Simulation summary

compound  symmetry  functional  energy above hull [meV/atom]  cohesive energy [eV/atom]  states at Fermi level [per eV per atom]  unenhanced Sommerfeld coefficient [mJ/(mol K²)]  density [g/cm³]
CaGaPd4Sc2  R-3m  r2SCAN meta-GGA  99  4.45  0.60  11.36  7.20